Computed values

DFT-r2SCAN run on Ca2Ir5B4 in #69 finished: reflection dip wavelength λ_dip = 630 nm, reflectivity at the bottom of the spectral dip = 45 %